Simulation summary

Co$_3$Ru (space group No. 187) was studied in DFT (r2SCAN) (remark: metallic, and in good metals electrons carry most of the heat), where its electronic thermal conductivity by Wiedemann Franz at 300 K (PBEsol) equals 46 W/(m K), its bulk over shear modulus equals 2.15, its longitudinal sound speed equals 6.26 km/s, its transverse sound speed equals 3.36 km/s, its mean sound speed equals 3.75 km/s, its Debye temperature equals 494 K and its minimum lattice thermal conductivity equals 1.4 W/(m K).

SrLaPd$_4$In$_2$ (space group No. 187) was studied in DFT (r2SCAN) (remark: metallic, and in good metals electrons carry most of the heat), where its electronic thermal conductivity by Wiedemann Franz at 300 K equals 43 W/(m K), its bulk over shear modulus equals 2.28, its longitudinal sound speed equals 3.55 km/s, its transverse sound speed equals 1.87 km/s, its mean sound speed equals 2.09 km/s, its Debye temperature equals 219 K and its minimum lattice thermal conductivity equals 0.50 W/(m K).

Within DFT (r2SCAN), Fe3C-type Pd$_3$Si (calculated at 300 K) (remark: metallic, and in good metals electrons carry most of the heat; the lattice part leaves out scattering by electrons, so may be too high) is found to have an electronic thermal conductivity by Wiedemann Franz at 300 K of 30 W/(m K), a lattice thermal conductivity (a) of 2.3 W/(m K), a lattice thermal conductivity (b) of 3.2 W/(m K) and a lattice thermal conductivity (c) of 2.3 W/(m K).

Within DFT (r2SCAN), Y2Ir3Ga (space group R-3m) (remark: metallic, and in good metals electrons carry most of the heat) is found to have an electronic thermal conductivity by Wiedemann Franz at 300 K of 20 W/(m K), a bulk over shear modulus of 2.60, a longitudinal sound speed of 4.55 km/s, a transverse sound speed of 2.29 km/s, a mean sound speed of 2.57 km/s, a Debye temperature of 293 K and a minimum lattice thermal conductivity of 0.74 W/(m K).